Computed values

r²SCAN gives TiRuRhIn in P4₂/mmc, tetragonal a magnetic moment of 0.00 μB/formula unit.
PBE predicts that NdTaO₄ in Cmcm, orthorhombic (remark: 4f moments left out) has a magnetic moment of 0.00 μB/formula unit.